DFT results

When Sc2Hf4Al3 (P63/mcm) (partner: MgO(001), face: (1 0 0)) is calculated with a learned potential, on a structure that it relaxed and DFT didn't, the work of adhesion to MgO(001) by a learned potential, on a structure that it relaxed and DFT didn't is 0.72 J/m², the wetting ratio with MgO(001) by a learned potential, on a structure that it relaxed and DFT didn't is 0.20 and the energy of the interface with MgO(001) by a learned potential, on a structure that it relaxed and DFT didn't is 2.22 J/m².